Calculated properties

compound; space group; theory; result
Cs3F6Sb; R3; r2SCAN+rVV10; volume of the conventional unit cell (hexagonal axes, 30 atoms) 682.8 Å³
BiCu3S3; P2_12_12_1; HSE06; "unit-cell volume 558.9 Å³; number of formula units Z 4"
Ge5S8Te2; P-4; r2SCAN; "unit-cell volume 1130 Å³; number of formula units Z 2"
AlInO3; Cm; LDA; unit cell volume (Z = 4) 215.6 Å³
CdNY3; Pm-3m; r2SCAN; "volume of the conventional unit cell 112.2 Å³; number of formula units Z 1; volume per atom 22.45 Å³"
Bi2Sb2SeSTe4; P2/m; PET-OMat-S+D3(BJ) (machine-learned potential); "unit-cell volume 303.0 Å³; number of atoms in the cell 10"
Cd4Te5Zn; I-4m2; r2SCAN+rVV10; "volume of the unit cell 665.4 Å³; number of formula units Z 2; volume per atom 33.27 Å³"
CoY8Zn2; Cm; r2SCAN; volume of the conventional unit cell (Z = 2) 602.6 Å³
K9O9Rh2; P1; r2SCAN; conventional cell volume (20 atoms) 377.2 Å³
B2HfO6Sn; P-1; r2SCAN; "unit cell volume 246.0 Å³; number of atoms in the cell 20"
Hg2Mg4STe5; P3m1; PET-MAD-S 1.6 (machine-learned potential); "volume of the unit cell 310.9 Å³; number of atoms in the cell 12"
Al7InN2P6; Pmm2; r2SCAN; "cell volume V 289.2 Å³; number of formula units Z 1"
Ni6AuZn5; P2/m; r2SCAN+rVV10; cell volume V (12 atoms) 142.4 Å³
AuCaGa; Pnma; r2SCAN; cell volume V (12 atoms) 254.8 Å³
HgSTeZn; P3m1; Stillinger-Weber (force field); unit cell volume (4 atoms) 104.0 Å³
HLiRb2Te; P4/mmm; HSE06; "unit cell volume 151.7 Å³; number of atoms in the cell 5"
HgMgSe4Sn2; P2/m; PBEsol; "cell volume V 192.6 Å³; number of formula units Z 1"
barium tartrate (C4H4BaO6); P2_12_12_1; r2SCAN+rVV10; "unit cell volume 607.2 Å³; number of formula units Z 4"
CaO9Sr2Ti3; P4/mmm; r2SCAN+rVV10; "cell volume (Z = 1) 175.1 Å³; volume per atom 11.67 Å³"
CdMgTe2; P3m1; PET-OMAD-S (machine-learned potential); "unit cell volume 135.2 Å³; number of atoms in the cell 4; volume per atom 33.80 Å³"
TaZn2; Fd-3m; PBE; "volume of the conventional unit cell 355.8 Å³; number of atoms in the cell 24"
AuS2Tl; P4/mbm; r2SCAN; "volume of the unit cell 201.6 Å³; number of formula units Z 2"
CaLuNi; Cmcm; r2SCAN; "conventional cell volume (Z = 4) 310.3 Å³; volume per atom 25.86 Å³"
MgMnOSe; Pm; PET-OMat-S (machine-learned potential); "cell volume V 62.97 Å³; number of formula units Z 1"